Simulation summary

[r2SCAN+rVV10] K2LiP (Cmcm, orthorhombic): unit-cell volume (Z = 4) = 447.8 Å³, volume per atom = 27.99 Å³
[r2SCAN+rVV10] CuNi4O5 (C2/m, monoclinic): unit-cell volume (Z = 4) = 363.2 Å³